According to r2SCAN meta-GGA, La6NiAg [I4/mmm] has a plasma frequency of 2.68 eV, a rms Fermi velocity of 2.65 ×10⁵ m/s, a resistivity times mean free path of 20.2 ×10⁻¹⁶ Ω m², a lowest plasma frequency of 1.46 eV, a highest plasma frequency of 3.11 eV and a resistivity times mean free path along best axis of 15.5 ×10⁻¹⁶ Ω m². At the r2SCAN+rVV10 level, germanium(111) covered by cubic hafnium oxide (111) shows a work of separation of 0.84 J/m², a shortest distance across of 1.93 Å and an interface dipole of -0.50 eV. According to r2SCAN+rVV10, Li2AgCuBr4 [Pmn2_1] has a mean Bader charge (Li) of 0.89 e, a mean Bader charge (Ag) of 0.48 e, a mean Bader charge (Cu) of 0.54 e and a mean Bader charge (Br) of -0.70 e. At the r2SCAN meta-GGA level, a Pd3Bi(001) slab [Pmma] (top layer 2 Pd, then Pd2Bi2) shows a work function of 4.6 eV. At the r2SCAN meta-GGA level, WIr3Ga2 [P4/mmm] shows a mean Bader charge (W) of 1.04 e, a mean Bader charge (Ir) of -0.89 e and a mean Bader charge (Ga) of 0.82 e. According to r2SCAN meta-GGA, Li2AgSnF8 [Cmmm] has a sizes of spin moments (with spin-orbit coupling, Ag) of 0.54 μB. According to r2SCAN meta-GGA, Sr2Cu4Sn3Ge [P-4m2] has a colour CIELAB (L*) of 76, a colour CIELAB (a*) of 11, a colour CIELAB (b*) of 15 and a colour CIELAB (C*) of 19. According to r2SCAN meta-GGA, Au3Sb [Pnma] has a field gradient Vzz (Sb) of 2.75 ×10²¹ V/m², a field gradient's asymmetry (Sb) of 0.11, a quadrupole coupling size (Sb) of 36.1 MHz and a highest NQR line (Sb) of 10.8 MHz. At the r2SCAN+rVV10 level, RbMnP [P4/nmm] (at 600 K) shows a lattice thermal conductivity within one 100 nm grain (a) of 2.7 W/(m K), a lattice thermal conductivity within one 100 nm grain (b) of 2.7 W/(m K) and a lattice thermal conductivity within one 100 nm grain (c) of 0.62 W/(m K). According to r2SCAN meta-GGA, amorphous Zn64Mg30Sn6 oxide (remark: a learned potential made the glass) has a static dielectric constant of 11.944. According to r2SCAN meta-GGA, Ba2Si5N8 [Pmn2_1] has a net magnetic moment of 0.0 μB/atom. According to r2SCAN meta-GGA, moganite-type aluminium orthophosphate has an isochoric specific heat at 298 K of 0.736 J/(g K).